Calculated properties

[hybrid DFT (HSE06)] AgI6InNaY in R3, +2% biaxial strain in the (0001) plane, other dimensions held: theoretical smallest direct gap = 3.442 eV, energy relative to the unstrained cell = 3.365 meV/atom, mean in-plane stress, positive in tension = 0.638 GPa
[DFT (PBEsol)] O6PdPt2Rh3 in C2/m: theoretical band gap = 0.00 eV